First-principles data

Zn$_2$MoO$_7$Se [P2$_1$, monoclinic], electron carriers by r2SCAN + SOC -> Seebeck coefficient S at T = 900 K and doping concentration 1e+18 cm⁻³ -805 μV K⁻¹, Seebeck coefficient S at T = 900 K and doping concentration 1e+19 cm⁻³ -607 μV K⁻¹, Seebeck coefficient S at T = 900 K and doping concentration 1e+20 cm⁻³ -408 μV K⁻¹, Seebeck coefficient S at T = 900 K and doping concentration 1e+21 cm⁻³ -209 μV K⁻¹
Sb2S3 [C2/m], electrons by r2SCAN + SOC -> Seebeck coefficient S at T = 900 K and doping concentration 1e+18 cm⁻³ -592 μV K⁻¹, Seebeck coefficient S at T = 900 K and doping concentration 1e+19 cm⁻³ -398 μV K⁻¹, Seebeck coefficient S at T = 900 K and doping concentration 1e+20 cm⁻³ -212 μV K⁻¹, Seebeck coefficient S at T = 900 K and doping concentration 1e+21 cm⁻³ -65 μV K⁻¹
Al$_2$Sr$_3$Si$_2$ [Immm, orthorhombic], electron carriers by r2SCAN + SOC (remark: The undoped crystal's own electrons and holes change the coefficient by 10 μV/K or more up to 10²¹ per cm³ at 300 K, up to 10²¹ at 600 K and up to 10²¹ at 900 K, and the second set's often at heavier doping and lower temperature too. Those values hang on the overlap, and on giving electrons and holes the same relaxation time. r2SCAN can close a real gap. HSE06 gives these bands no gap) -> Seebeck coefficient S at T = 900 K and doping concentration 1e+18 cm⁻³ -9 μV K⁻¹, Seebeck coefficient S at T = 900 K and doping concentration 1e+19 cm⁻³ -9 μV K⁻¹, Seebeck coefficient S at T = 900 K and doping concentration 1e+21 cm⁻³ -7 μV K⁻¹
Ca$_2$SrF$_6$ [I4/mmm, tetragonal], electron carriers by r2SCAN + SOC -> Seebeck coefficient S at T = 900 K and doping concentration 1e+18 cm⁻³ -570 μV K⁻¹, Seebeck coefficient S at T = 900 K and doping concentration 1e+19 cm⁻³ -372 μV K⁻¹, Seebeck coefficient S at T = 900 K and doping concentration 1e+20 cm⁻³ -185 μV K⁻¹, Seebeck coefficient S at T = 900 K and doping concentration 1e+21 cm⁻³ -52 μV K⁻¹
SrZnO2 [P3121], electrons by r2SCAN + SOC -> Seebeck coefficient S at T = 900 K and doping concentration 1e+18 cm⁻³ -513 μV K⁻¹, Seebeck coefficient S at T = 900 K and doping concentration 1e+19 cm⁻³ -317 μV K⁻¹, Seebeck coefficient S at T = 900 K and doping concentration 1e+20 cm⁻³ -140 μV K⁻¹
ZnCa$_2$Sb$_2$ [Cmc2$_1$, orthorhombic], p-type transport by r2SCAN + SOC (remark: The undoped crystal's own electrons and holes change the coefficient by 10 μV/K or more up to 10¹⁸ per cm³ at 600 K and up to 10¹⁹ at 900 K, and the second set's often at heavier doping and lower temperature too. Those values, of which some even have their sign reversed, hang on the gap, and on giving electrons and holes the same relaxation time. r2SCAN usually makes a gap too narrow. HSE06 gives these bands a gap of 0.49 eV) -> Seebeck coefficient S at T = 900 K and doping concentration 1e+18 cm⁻³ -10 μV K⁻¹, Seebeck coefficient S at T = 900 K and doping concentration 1e+19 cm⁻³ 194 μV K⁻¹, Seebeck coefficient S at T = 900 K and doping concentration 1e+20 cm⁻³ 171 μV K⁻¹
ScAgF$_4$ [P2$_1$/c, monoclinic], electron carriers by HSE06 + SOC -> Seebeck coefficient S at T = 900 K and doping concentration 1e+18 cm⁻³ -578 μV K⁻¹, Seebeck coefficient S at T = 900 K and doping concentration 1e+19 cm⁻³ -380 μV K⁻¹, Seebeck coefficient S at T = 900 K and doping concentration 1e+20 cm⁻³ -192 μV K⁻¹
CrMgO$_4$ [C2/m, monoclinic], electron carriers by HSE06 + SOC (remark: The electrons are so heavy that they may hop rather than move in bands, which the calculation assumes) -> Seebeck coefficient S at T = 900 K and doping concentration 1e+18 cm⁻³ -826 μV K⁻¹, Seebeck coefficient S at T = 900 K and doping concentration 1e+19 cm⁻³ -628 μV K⁻¹, Seebeck coefficient S at T = 900 K and doping concentration 1e+20 cm⁻³ -429 μV K⁻¹, Seebeck coefficient S at T = 900 K and doping concentration 1e+21 cm⁻³ -231 μV K⁻¹
Hg3BeTe4 [P-43m], electrons by HSE06 + SOC -> Seebeck coefficient S at T = 900 K and doping concentration 1e+18 cm⁻³ -287 μV K⁻¹, Seebeck coefficient S at T = 900 K and doping concentration 1e+19 cm⁻³ -144 μV K⁻¹
Sr3YRhO6 [R-3c], electrons by r2SCAN + SOC (remark: The electrons are so heavy that they may hop rather than move in bands, which the calculation assumes) -> Seebeck coefficient S at T = 900 K and doping concentration 1e+18 cm⁻³ -866 μV K⁻¹, Seebeck coefficient S at T = 900 K and doping concentration 1e+19 cm⁻³ -668 μV K⁻¹, Seebeck coefficient S at T = 900 K and doping concentration 1e+20 cm⁻³ -470 μV K⁻¹, Seebeck coefficient S at T = 900 K and doping concentration 1e+21 cm⁻³ -270 μV K⁻¹
TiGeO4 [Cmmm], holes by r2SCAN + SOC -> Seebeck coefficient S at T = 900 K and doping concentration 1e+18 cm⁻³ 710 μV K⁻¹, Seebeck coefficient S at T = 900 K and doping concentration 1e+19 cm⁻³ 512 μV K⁻¹, Seebeck coefficient S at T = 900 K and doping concentration 1e+20 cm⁻³ 316 μV K⁻¹, Seebeck coefficient S at T = 900 K and doping concentration 1e+21 cm⁻³ 140 μV K⁻¹
V$_2$Ta$_2$PbO$_{11}$ [R$\bar{3}$m, rhombohedral], electron carriers by HSE06 + SOC -> Seebeck coefficient S at T = 900 K and doping concentration 1e+18 cm⁻³ -727 μV K⁻¹, Seebeck coefficient S at T = 900 K and doping concentration 1e+19 cm⁻³ -529 μV K⁻¹, Seebeck coefficient S at T = 900 K and doping concentration 1e+20 cm⁻³ -336 μV K⁻¹, Seebeck coefficient S at T = 900 K and doping concentration 1e+21 cm⁻³ -165 μV K⁻¹
SnCdCu$_2$Te$_2$Se$_2$ [Fmm2, orthorhombic], electron carriers by r2SCAN + SOC (remark: The undoped crystal's own electrons and holes change the coefficient by 10 μV/K or more up to 10¹⁹ per cm³ at 300 K, up to 10¹⁹ at 600 K and up to 10²⁰ at 900 K, and the second set's often at heavier doping and lower temperature too. Those values hang on the overlap, and on giving electrons and holes the same relaxation time. r2SCAN can close a real gap. HSE06 gives these bands a gap of 0.39 eV) -> Seebeck coefficient S at T = 900 K and doping concentration 1e+18 cm⁻³ -34 μV K⁻¹, Seebeck coefficient S at T = 900 K and doping concentration 1e+19 cm⁻³ -47 μV K⁻¹, Seebeck coefficient S at T = 900 K and doping concentration 1e+20 cm⁻³ -99 μV K⁻¹
Ca2Al(SO4)2ClF2·4H2O [I4/m], electrons by r2SCAN + SOC -> Seebeck coefficient S at T = 900 K and doping concentration 1e+18 cm⁻³ -551 μV K⁻¹, Seebeck coefficient S at T = 900 K and doping concentration 1e+19 cm⁻³ -354 μV K⁻¹, Seebeck coefficient S at T = 900 K and doping concentration 1e+20 cm⁻³ -169 μV K⁻¹
BaMgP2O7 [P21/c], electrons by HSE06 + SOC -> Seebeck coefficient S at T = 900 K and doping concentration 1e+18 cm⁻³ -550 μV K⁻¹, Seebeck coefficient S at T = 900 K and doping concentration 1e+19 cm⁻³ -353 μV K⁻¹, Seebeck coefficient S at T = 900 K and doping concentration 1e+20 cm⁻³ -168 μV K⁻¹
VTaO$_5$ [P2$_1$/c, monoclinic], electron carriers by r2SCAN + SOC -> Seebeck coefficient S at T = 900 K and doping concentration 1e+18 cm⁻³ -633 μV K⁻¹, Seebeck coefficient S at T = 900 K and doping concentration 1e+19 cm⁻³ -436 μV K⁻¹, Seebeck coefficient S at T = 900 K and doping concentration 1e+20 cm⁻³ -244 μV K⁻¹, Seebeck coefficient S at T = 900 K and doping concentration 1e+21 cm⁻³ -78 μV K⁻¹
VZrO$_4$F [C2/m, monoclinic], electron carriers by r2SCAN + SOC -> Seebeck coefficient S at T = 900 K and doping concentration 1e+18 cm⁻³ -716 μV K⁻¹, Seebeck coefficient S at T = 900 K and doping concentration 1e+19 cm⁻³ -518 μV K⁻¹, Seebeck coefficient S at T = 900 K and doping concentration 1e+20 cm⁻³ -322 μV K⁻¹, Seebeck coefficient S at T = 900 K and doping concentration 1e+21 cm⁻³ -142 μV K⁻¹
ScGaB$_2$O$_6$ [R$\bar{3}$, rhombohedral], p-type transport by HSE06 + SOC -> Seebeck coefficient S at T = 900 K and doping concentration 1e+18 cm⁻³ 877 μV K⁻¹, Seebeck coefficient S at T = 900 K and doping concentration 1e+19 cm⁻³ 679 μV K⁻¹, Seebeck coefficient S at T = 900 K and doping concentration 1e+20 cm⁻³ 481 μV K⁻¹, Seebeck coefficient S at T = 900 K and doping concentration 1e+21 cm⁻³ 284 μV K⁻¹
MgPtF6 [R-3], holes by r2SCAN + SOC (remark: The holes are so heavy that they may hop rather than move in bands, which the calculation assumes) -> Seebeck coefficient S at T = 900 K and doping concentration 1e+18 cm⁻³ 860 μV K⁻¹, Seebeck coefficient S at T = 900 K and doping concentration 1e+19 cm⁻³ 662 μV K⁻¹, Seebeck coefficient S at T = 900 K and doping concentration 1e+20 cm⁻³ 463 μV K⁻¹, Seebeck coefficient S at T = 900 K and doping concentration 1e+21 cm⁻³ 261 μV K⁻¹
BiGeF$_7$ [P2$_1$, monoclinic], electron carriers by r2SCAN + SOC -> Seebeck coefficient S at T = 900 K and doping concentration 1e+18 cm⁻³ -716 μV K⁻¹, Seebeck coefficient S at T = 900 K and doping concentration 1e+19 cm⁻³ -518 μV K⁻¹, Seebeck coefficient S at T = 900 K and doping concentration 1e+20 cm⁻³ -324 μV K⁻¹, Seebeck coefficient S at T = 900 K and doping concentration 1e+21 cm⁻³ -152 μV K⁻¹
CuAu-ordered Ga$_{0.5}$Al$_{0.5}$As, electron carriers by r2SCAN + SOC -> Seebeck coefficient S at T = 900 K and doping concentration 1e+18 cm⁻³ -542 μV K⁻¹, Seebeck coefficient S at T = 900 K and doping concentration 1e+19 cm⁻³ -349 μV K⁻¹, Seebeck coefficient S at T = 900 K and doping concentration 1e+20 cm⁻³ -191 μV K⁻¹, Seebeck coefficient S at T = 900 K and doping concentration 1e+21 cm⁻³ -103 μV K⁻¹
WZn$_2$SrN$_4$ [I$\bar{4}$2m, tetragonal], p-type transport by r2SCAN + SOC -> Seebeck coefficient S at T = 900 K and doping concentration 1e+18 cm⁻³ 826 μV K⁻¹, Seebeck coefficient S at T = 900 K and doping concentration 1e+19 cm⁻³ 628 μV K⁻¹, Seebeck coefficient S at T = 900 K and doping concentration 1e+20 cm⁻³ 431 μV K⁻¹, Seebeck coefficient S at T = 900 K and doping concentration 1e+21 cm⁻³ 245 μV K⁻¹
RbReO4 [I41/a], holes by HSE06 + SOC (remark: The holes are so heavy that they may hop rather than move in bands, which the calculation assumes) -> Seebeck coefficient S at T = 900 K and doping concentration 1e+18 cm⁻³ 904 μV K⁻¹, Seebeck coefficient S at T = 900 K and doping concentration 1e+19 cm⁻³ 706 μV K⁻¹, Seebeck coefficient S at T = 900 K and doping concentration 1e+20 cm⁻³ 507 μV K⁻¹, Seebeck coefficient S at T = 900 K and doping concentration 1e+21 cm⁻³ 309 μV K⁻¹
CdZn3S4 [P-43m], electrons by r2SCAN + SOC -> Seebeck coefficient S at T = 900 K and doping concentration 1e+18 cm⁻³ -427 μV K⁻¹, Seebeck coefficient S at T = 900 K and doping concentration 1e+19 cm⁻³ -235 μV K⁻¹, Seebeck coefficient S at T = 900 K and doping concentration 1e+20 cm⁻³ -86 μV K⁻¹
hexagonal Pt$_3$Zr, electron carriers by r2SCAN + SOC (remark: The undoped crystal's own electrons and holes change the coefficient by 10 μV/K or more up to 10²¹ per cm³ at 300 K, up to 10²¹ at 600 K and up to 10²¹ at 900 K, and the second set's often at heavier doping and lower temperature too. Those values, of which some even have their sign reversed, hang on the overlap, and on giving electrons and holes the same relaxation time. HSE06 gives these bands no gap) -> Seebeck coefficient S at T = 900 K and doping concentration 1e+18 cm⁻³ 1 μV K⁻¹, Seebeck coefficient S at T = 900 K and doping concentration 1e+19 cm⁻³ 1 μV K⁻¹, Seebeck coefficient S at T = 900 K and doping concentration 1e+20 cm⁻³ 0 μV K⁻¹, Seebeck coefficient S at T = 900 K and doping concentration 1e+21 cm⁻³ -3 μV K⁻¹
BiLa$_3$O$_7$ [Cmcm, orthorhombic], electron carriers by r2SCAN + SOC -> Seebeck coefficient S at T = 900 K and doping concentration 1e+18 cm⁻³ -622 μV K⁻¹, Seebeck coefficient S at T = 900 K and doping concentration 1e+19 cm⁻³ -424 μV K⁻¹, Seebeck coefficient S at T = 900 K and doping concentration 1e+20 cm⁻³ -233 μV K⁻¹, Seebeck coefficient S at T = 900 K and doping concentration 1e+21 cm⁻³ -80 μV K⁻¹
AlNb$_4$C$_3$ MAX phase, electron carriers by r2SCAN + SOC (remark: The undoped crystal's own electrons and holes change the coefficient by 10 μV/K or more up to 10²⁰ per cm³ at 300 K, up to 10²¹ at 600 K and up to 10²¹ at 900 K, and the second set's often at heavier doping and lower temperature too. Those values hang on the overlap, and on giving electrons and holes the same relaxation time. r2SCAN can close a real gap. HSE06 gives these bands no gap) -> Seebeck coefficient S at T = 900 K and doping concentration 1e+18 cm⁻³ -37 μV K⁻¹, Seebeck coefficient S at T = 900 K and doping concentration 1e+19 cm⁻³ -37 μV K⁻¹, Seebeck coefficient S at T = 900 K and doping concentration 1e+20 cm⁻³ -37 μV K⁻¹, Seebeck coefficient S at T = 900 K and doping concentration 1e+21 cm⁻³ -36 μV K⁻¹
β2-ThNa$_2$F$_6$, electron carriers by HSE06 + SOC -> Seebeck coefficient S at T = 900 K and doping concentration 1e+18 cm⁻³ -756 μV K⁻¹, Seebeck coefficient S at T = 900 K and doping concentration 1e+19 cm⁻³ -557 μV K⁻¹, Seebeck coefficient S at T = 900 K and doping concentration 1e+20 cm⁻³ -360 μV K⁻¹, Seebeck coefficient S at T = 900 K and doping concentration 1e+21 cm⁻³ -172 μV K⁻¹
orthorhombic WSnO$_4$, electron carriers by HSE06 + SOC -> Seebeck coefficient S at T = 900 K and doping concentration 1e+18 cm⁻³ -721 μV K⁻¹, Seebeck coefficient S at T = 900 K and doping concentration 1e+19 cm⁻³ -523 μV K⁻¹, Seebeck coefficient S at T = 900 K and doping concentration 1e+20 cm⁻³ -325 μV K⁻¹, Seebeck coefficient S at T = 900 K and doping concentration 1e+21 cm⁻³ -133 μV K⁻¹
spinel MgY$_2$Se$_4$, electron carriers by HSE06 + SOC -> Seebeck coefficient S at T = 900 K and doping concentration 1e+18 cm⁻³ -512 μV K⁻¹, Seebeck coefficient S at T = 900 K and doping concentration 1e+19 cm⁻³ -317 μV K⁻¹, Seebeck coefficient S at T = 900 K and doping concentration 1e+20 cm⁻³ -143 μV K⁻¹
GaCdSbSe [R3m, rhombohedral], electron carriers by HSE06 + SOC -> Seebeck coefficient S at T = 900 K and doping concentration 1e+18 cm⁻³ -325 μV K⁻¹, Seebeck coefficient S at T = 900 K and doping concentration 1e+19 cm⁻³ -160 μV K⁻¹
CrBa$_3$N$_3$ [P6$_3$/m, hexagonal], electron carriers by r2SCAN + SOC (remark: The undoped crystal's own electrons and holes change the coefficient by 10 μV/K or more up to 10²⁰ per cm³ at 300 K, up to 10²¹ at 600 K and up to 10²¹ at 900 K, and the second set's often at heavier doping and lower temperature too. Those values hang on the overlap, and on giving electrons and holes the same relaxation time. r2SCAN can close a real gap. HSE06 gives these bands no gap) -> Seebeck coefficient S at T = 900 K and doping concentration 1e+18 cm⁻³ -29 μV K⁻¹, Seebeck coefficient S at T = 900 K and doping concentration 1e+19 cm⁻³ -29 μV K⁻¹, Seebeck coefficient S at T = 900 K and doping concentration 1e+20 cm⁻³ -28 μV K⁻¹, Seebeck coefficient S at T = 900 K and doping concentration 1e+21 cm⁻³ -13 μV K⁻¹